First-principles data

monoclinic NiO11P4 (P21/c, #14), (010) surface plane, O-terminated, with O and O beneath
functional: r²SCAN+U
surface energy: 0.69 J/m2

hexagonal NRe2 (P63/mmc, #194), (0001) surface plane, terminated by a half-occupied layer of N, with Re beneath
functional: DFT (r2SCAN)
surface energy: 1.18 J/m2

ScZrTa3WC4 (R3m), (10-17) surface
functional: DFT (r2SCAN)
surface energy: 2.48 J/m2

monoclinic Cr4La4O11 (Pm, #6), (12-1) surface plane
functional: r²SCAN+U
surface energy: 1.30 J/m2

hexagonal Mn (P63/mmc, #194), (0001) surface plane, 9.9 Å thin film
functional: DFT (PBEsol)
surface energy: 3.15 J/m2

quaternary Heusler CoMnNiSn, (331) surface plane
functional: DFT (r2SCAN)
surface energy: 1.76 J/m2

orthorhombic Ga2Zr (Cmmm, #65), (010) surface plane, Ga-terminated, with Zr beneath
functional: DFT (r2SCAN)
surface energy: 1.25 J/m2

MgCd2SSe2 (P3m1), (11-20) surface, 9.7 Å film
functional: DFT (PBEsol)
surface energy: 0.70 J/m2